First-principles data

Task: estimate the r²SCAN+SOC result for conduction electrons in Ca11Si4O18S (I4/mmm, No. 139).
Answer: maximum power factor per unit relaxation time (PF/τ) at 300 K 2.8 ×10¹⁰ W/(m K² s), maximum power factor per unit relaxation time (PF/τ) at 600 K 7.7 ×10¹⁰ W/(m K² s) and maximum power factor per unit relaxation time (PF/τ) at 900 K 14 ×10¹⁰ W/(m K² s)

Task: estimate the DFT (r2SCAN) result for MgAg2Zn10 (Fmmm, No. 69).
Answer: plasma energy ħω_p 6.25 eV, root-mean-square Fermi velocity 9.54 ×10⁵ m/s, ρ_0λ product 13.2 ×10⁻¹⁶ Ω m², ω_p,min 5.60 eV, Drude plasma energy (maximum over directions) 7.05 eV and ρ × λ (best axis) 11.2 ×10⁻¹⁶ Ω m²

Q: What does DFT (r2SCAN) give for W2NiRh (Pmm2, No. 25)?
A: The elastic stiffness C44 is 143 GPa, the elastic stiffness C55 is 66.7 GPa and the elastic stiffness C66 is 113 GPa.

Q: What does DFT (r2SCAN) give for CrIr3 (Pm-3m, No. 221) (+3% uniaxial strain along [111], other dimensions held)?
A: The mean nearest-neighbor separation is 2.691 Å, the shortest Cr nearest-neighbour distance is 2.691 Å and the distance from Cr to its farthest first-shell neighbor is 2.745 Å.